formula	space group	case	functional	distance from zirconium to the furthest atom in its first coordination sphere [Å]	ε⊥ (normal to the (001) plane) [%]
HfZrV10	C2/m	-0.8% biaxial strain in the (001) plane	r²SCAN	3.126	1.168